| formula | symmetry | functional | result |
|---|---|---|---|
| trigonal CsFeCr2O8 | P-3, #147 | r2SCAN+U | volume of the unit cell 200.4 Å³; number of atoms in the cell 12; volume per atom 16.70 Å³ |
| trigonal PbMgSeTe | P3m1, #156 | DFT-LDA | volume of the unit cell (Z = 1) 132.8 Å³ |
| triclinic Sn2S3Se | P1, #1 | r2SCAN+D3(BJ) | volume of the unit cell 144.6 Å³; number of formula units Z 1 |
| Rb3Mn4Fe2Sb6 | C2/m | DFT (r2SCAN) | volume of the unit cell (Z = 2) 878.1 Å³ |
| CrVO4-type InPO4 | Cmcm, #63 | DFT (r2SCAN) | volume of the unit cell (24 atoms) 291.4 Å³; volume per atom 12.14 Å³ |
| t-HfO2 | - | SCAN+rVV10 | volume of the unit cell (6 atoms) 64.89 Å³ |
| Zn2Cu | P4/nmm | PET-OMat-S (machine-learned potential) | volume of the unit cell 82.34 Å³; number of formula units Z 2 |
| monoclinic AuAsSe | P21/c, #14 | r2SCAN+rVV10 | volume of the unit cell 286.3 Å³; number of atoms in the cell 12 |
| rock-salt SrS | Fm-3m, #225 | DFT (r2SCAN) | volume of the unit cell (Z = 4) 221.1 Å³ |
| orthorhombic Y3CuAg2Mg3 | Amm2, #38 | DFT (PBEsol) | volume of the unit cell 395.1 Å³; number of formula units Z 2 |
| Cu8In3Sn | R3m | DFT (r2SCAN) | volume of the unit cell (hexagonal axes) 531.7 Å³; number of atoms in the cell 36 |
| rhombohedral Zn4Si3GeO12 | R3, #146 | DFT (r2SCAN) | volume of the unit cell (hexagonal axes, 60 atoms) 518.9 Å³ |
| Hg2ZnSe2Te | I-4m2 | hybrid DFT (HSE06) | volume of the unit cell (12 atoms) 348.4 Å³ |
| BaF2 | P63/mmc | DFT (r2SCAN) | volume of the unit cell 100.9 Å³; number of formula units Z 2 |
| orthorhombic LaHfNO2 | Pmma, #51 | DFT (PBE) | volume of the unit cell (Z = 2) 142.8 Å³ |
| orthorhombic ZrTi2VC4 | Cmmm, #65 | DFT (r2SCAN) | volume of the unit cell (16 atoms) 168.3 Å³ |
| monoclinic PbTiAlSnO6 | Pm, #6 | DFT (r2SCAN) | volume of the unit cell 124.7 Å³; number of formula units Z 1 |
| hexagonal Ag2InAlO4 | P-6m2, #187 | DFT (PBE) | volume of the unit cell 212.5 Å³; number of formula units Z 2; volume per atom 13.28 Å³ |
| CsTa3O6(SeO3)2 | P-3m1 | RPBE | volume of the unit cell (Z = 1) 312.5 Å³ |
| InSbTe3 | P2/m | r2SCAN+D3(BJ) | volume of the unit cell 318.9 Å³; number of atoms in the cell 10; volume per atom 31.89 Å³ |
| Sc2Ni4P3 | P-62m | DFT (r2SCAN) | volume of the unit cell 466.6 Å³; number of atoms in the cell 36 |
| trigonal NiSb4Te7 | P-3m1, #164 | r2SCAN+rVV10 | volume of the unit cell (Z = 1) 359.5 Å³ |
| monoclinic CuGaSTe | Cc, #9 | DFT (r2SCAN) | volume of the unit cell 361.8 Å³; number of formula units Z 4 |
| orthorhombic Ho5Bi3 | Pnma, #62 | r2SCAN+rVV10 | volume of the unit cell (32 atoms) 904.6 Å³ |
| vacancy-ordered double perovskite Rb2TiCl6 | - | DFT-LDA | volume of the unit cell (36 atoms) 883.1 Å³; volume per atom 24.53 Å³ |
| monoclinic LuCu3O6 | C2/m, #12 | r2SCAN+U+rVV10 | volume of the unit cell 460.8 Å³; number of atoms in the cell 40; volume per atom 11.52 Å³ |
| trigonal ScInSe3 | P3m1, #156 | PBE+D3(BJ) | volume of the unit cell 136.5 Å³; number of formula units Z 1 |
| monoclinic Ag2HgGeSeS3 | Pc, #7 | r2SCAN+rVV10 | volume of the unit cell (16 atoms) 375.8 Å³ |
| Cu6SbAsSe8 | Amm2 | DFT (PBEsol) | volume of the unit cell (Z = 2) 694.2 Å³ |
| rhombohedral LaYAl2O6 | R32, #155 | SevenNet-0 (machine-learned potential) | volume of the unit cell (hexagonal axes, 30 atoms) 324.1 Å³ |
| trigonal MgCd2S2Te | P3m1, #156 | mBEEF | volume of the unit cell (6 atoms) 166.7 Å³; volume per atom 27.79 Å³ |
| tetragonal Ba2BiTaO6 | P4/mmm, #123 | MACE-MPA-0 (machine-learned potential) | volume of the unit cell 163.6 Å³; number of formula units Z 1 |